hexagonal C40 TiSi2, (11-20)-oriented surface, 3.9 Å thick; PBEsol+DMFT; Sommerfeld coefficient: 5.217 mJ/(mol K²)
orthorhombic TiAl in No. 62; PBEsol+DMFT; Sommerfeld coefficient: 3.866 mJ/(mol K²)
tetragonal Sc2NiAl8 in No. 123; PBEsol+DMFT; Sommerfeld coefficient: 7.46 mJ/(mol K²)
RhNiCuZn in F-43m; PBEsol+DMFT; Sommerfeld coefficient: 17.764 mJ/(mol K²)
tetragonal Co2Ag3Al3 in No. 123, external pressure of 7.5 GPa; PBEsol+DMFT; Sommerfeld coefficient: 17.552 mJ/(mol K²)
D019 MoCo3, uniaxial strain ε = -3% along [1-100]; PBEsol+DMFT; Sommerfeld coefficient: 17.916 mJ/(mol K²)
Co3NiAl6 in Amm2; PBEsol+DMFT; Sommerfeld coefficient: 24.38 mJ/(mol K²)
FeB-type MnB, -0.75% biaxial strain parallel to (010); PBEsol+DMFT; Sommerfeld coefficient: 20.04 mJ/(mol K²) [lab value: unstrained MnB (Pnma): Sommerfeld coefficient 5.48 mJ/(mol K²)]